First-principles data

## AlAg$_2$Cu$_5$ (#12)
PET-OMat-S (machine-learned potential) results
unit-cell volume (Z = 2): 218.5 Å³

## RuCo$_2$Ni$_3$Al$_6$ (#10)
r2SCAN results
unit cell volume: 143.0 Å³
number of atoms in the cell: 12
volume per atom: 11.92 Å³

## NbCr$_2$RuN$_2$ (#99)
PBE results
volume of the conventional unit cell (6 atoms): 65.70 Å³

## Zr3Ga (P63/mmc)
PET-OMat-S (machine-learned potential) results
conventional cell volume: 166.4 Å³
number of atoms in the cell: 8

## TiTaWPt (#99)
PBEsol results
conventional cell volume (Z = 1): 63.74 Å³
volume per atom: 15.94 Å³

## Cu$_4$Ag$_2$Al$_9$ (#12)
PBEsol results
cell volume V: 441.8 Å³
number of formula units Z: 2

## Ba$_2$MgF$_6$ (#164)
SevenNet-0 (machine-learned potential) results
cell volume: 155.3 Å³
number of atoms in the cell: 9

## Ti$_3$Tc$_2$Ag (#123)
r2SCAN results
cell volume V (Z = 1): 93.84 Å³
volume per atom: 15.64 Å³

## Ba$_2$Ca$_2$Bi$_2$S (#139)
r2SCAN+rVV10 results
cell volume: 503.3 Å³
number of atoms in the cell: 14

## Sn$_2$In$_2$Se$_5$ (#8)
PBEsol results
unit cell volume (18 atoms): 469.0 Å³

## CaF2-type CoSi$_2$
PET-MAD-S 1.6 (machine-learned potential) results
volume of the conventional unit cell: 149.7 Å³
number of atoms in the cell: 12

## gamma-Si$_3$N$_4$
PBE results
cell volume V: 472.3 Å³
number of formula units Z: 8